When WMoSi$_4$N$_8$ (P$\bar{6}$m2) is calculated with r2SCAN+rVV10, the theoretical density is 5.81 g cm⁻³, the E$_{hull}$ (compound itself excluded from the hull) is -3 meV atom⁻¹ and the cohesive energy (E$_{coh}$) is 6.31 eV/atom.
Experimentally, In (I4/mmm) has a density of 7.31 g/cm³ (face-centred tetragonal, 293 K). When body-centered tetragonal In is calculated with DFT (PBEsol), the theoretical density is 7.457 g cm⁻³.
We ran r2SCAN+U on Ba$_3$MnSbF$_5$ (P4/nmm) and found that its theoretical density is 5.17 g cm⁻³ and its E$_{hull}$ (compound itself excluded from the hull) is -61 meV atom⁻¹.
We ran r2SCAN meta-GGA on LaPtAl (P213) and found that its theoretical density is 8.25 g cm⁻³, its cohesive energy (E$_{coh}$) is 5.50 eV/atom and its total DOS at the Fermi energy is 0.431 per eV per atom.
When Li3Mo2N4 (P3m1) is calculated with r2SCAN meta-GGA, the theoretical density is 5.28 g cm⁻³, the cohesive energy (E$_{coh}$) is 4.63 eV/atom and the total DOS at the Fermi energy is 0.18 per eV per atom.
As measured, CsHoZnTe3 (Cmcm) has a density of 5.847 g/cm³ (orthorhombic, 153 K, calculated from X-ray cell). When CsHoZnTe$_3$ (Cmcm) is calculated with DFT (PBE), the theoretical density is 5.52 g cm⁻³ and the E$_{hull}$ (compound itself excluded from the hull) is -26 meV atom⁻¹.
We ran DFT (PBEsol) on InAl2N3 (P3m1) and found that its theoretical density is 4.835 g cm⁻³, its ⟨d$_{NN}$⟩ is 1.922 Å, its unit-cell parameter a is 3.229 Å, its lattice parameter c is 8.018 Å and its ⟨d⟩ from the In site to its 4 NNs is 2.103 Å.
When BaLaBiSeS$_3$ (Pnma) is calculated with r2SCAN meta-GGA, the theoretical density is 5.60 g cm⁻³, the E$_{hull}$ (compound itself excluded from the hull) is -24 meV atom⁻¹ and the cohesive energy (E$_{coh}$) is 4.61 eV/atom.